## Al1 Ca1 In1 S4 in #63, 600 K
r²SCAN results
lattice contribution to the thermal conductivity: 2.2 W/m-K
monoisotopic lattice thermal conductivity: 2.2 W/m-K
lattice thermal conductivity of a polycrystal with 100 nm grains: 1.8 W/m-K
lattice thermal diffusivity α$_{L}$: 1.3 mm²/s
constant-volume volumetric heat capacity ρc_v: 1.66 MJ/(m³ K)
heat-capacity-weighted mean anharmonic linewidth relative to frequency (%): 5.0

## Cu2 Se4 Zn1 Zr1 in #121
r²SCAN results
electron effective mass m*: 0.63 m_0

## a-Ge$_{0.25}$Si$_{0.09}$Te$_{0.16}$Se$_{0.5}$
r2SCAN with HSE06's shift results
remark: a learned potential made the glass
index of refraction (n) for 1550 nm light: 2.722

## Sr2(CN2)F2 in P-3m1, electrons
r2SCAN+SOC results
(S²σ/τ)_max at T = 300 K: 3.3 ×10¹⁰ W/(m K² s)
(S²σ/τ)_max at T = 600 K: 9.1 ×10¹⁰ W/(m K² s)
(S²σ/τ)_max at T = 900 K: 16 ×10¹⁰ W/(m K² s)